Lu2Fe3Si5 in Ibam, no. 72; PET-OMat-S (machine-learned potential); unit cell volume: 573.4 Å³; number of atoms in the cell: 40
BaMgPH in P3m1; HSE06 hybrid DFT; unit cell volume: 84.31 Å³; number of formula units Z: 1; volume per atom: 21.08 Å³
monoclinic BaBiO3 in C2/m; HSE06 hybrid DFT; unit cell volume (Z = 4): 328.7 Å³
Na2LaAuO3 in P4/mmm; r2SCAN meta-GGA; unit cell volume: 109.3 Å³; number of atoms in the cell: 7
InZr2S4 in P2/m, no. 10; r2SCAN meta-GGA; unit cell volume: 180.3 Å³; number of formula units Z: 1
Sr2In6Sn in P-3m1, no. 164; r2SCAN meta-GGA; unit cell volume: 258.8 Å³; number of formula units Z: 1
orthorhombic bixbyite dimanganese trioxide; DFT (PBEsol); unit cell volume: 825.6 Å³; number of formula units Z: 16
LiBaMnAs2 in I-4m2; r2SCAN meta-GGA; unit cell volume: 228.8 Å³; number of formula units Z: 2
Ba3RuO5 in Pnnm, no. 58; r2SCAN meta-GGA; unit cell volume: 599.8 Å³; number of atoms in the cell: 36
cesium tetrafluoroaluminate in P4/mmm, no. 123; HSE06 hybrid DFT; unit cell volume (6 atoms): 91.62 Å³
NaGaBi in C2/m, no. 12; DFT (PBEsol); unit cell volume (Z = 4): 341.1 Å³; volume per atom: 28.42 Å³
MgCdMo2N4 in P-3m1; r2SCAN meta-GGA; unit cell volume: 84.96 Å³; number of formula units Z: 1
CuCd(AsO4)(OH) in Pnma; r²SCAN+U; unit cell volume: 394.9 Å³; number of atoms in the cell: 36
sodium hexafluorophosphate in Fm-3m, no. 225; r²SCAN+rVV10; unit cell volume (32 atoms): 457.0 Å³
RuIn3 in P42/mnm, no. 136; r2SCAN meta-GGA; unit cell volume (16 atoms): 361.1 Å³
Y2Zr2Ir4AlGa in C222; MACE-MPA-0 (machine-learned potential); unit cell volume: 398.0 Å³; number of formula units Z: 2
Mg40Zn7GeN32 in Imm2; r²SCANh; unit cell volume (Z = 2): 1947 Å³
In4Cu4BiSb3 in P-43m, no. 215; PET-OMat-S (machine-learned potential); unit cell volume (12 atoms): 279.1 Å³
CaRuSn in P4/nmm, no. 129; r2SCAN meta-GGA; unit cell volume (6 atoms): 142.3 Å³
SnGe in Imm2, no. 44; DFT (PBE); unit cell volume: 479.5 Å³; number of formula units Z: 8
Ca4Hf3O10 in I4/mmm; SevenNet-0 (machine-learned potential); unit cell volume: 478.1 Å³; number of formula units Z: 2
CaTiIrAl in P4/nmm, no. 129; DFT (PBEsol); unit cell volume: 135.7 Å³; number of atoms in the cell: 8; volume per atom: 16.96 Å³
TiZrSb in I4mm, no. 107; r2SCAN meta-GGA; unit cell volume: 122.5 Å³; number of formula units Z: 2
TiIn in R-3m; DFT (PBE); unit cell volume (hexagonal axes): 120.7 Å³; number of formula units Z: 3; volume per atom: 20.12 Å³